First-principles data

UNp4S10 [I4/m, No. 87]
functional: r2SCAN
volume of the conventional unit cell: 685.8 Å³
number of formula units Z: 2
volume per atom: 22.86 Å³